First-principles data

crystal & symmetry & theory & mean atomic volume [Å³ per atom] \\
\hline
CrGaAl2 & I4/mmm, No. 139 & PBEsol & 14.0 \\
CaIr2Si2 & I4/mmm, No. 139 & r2SCAN & 16.7 \\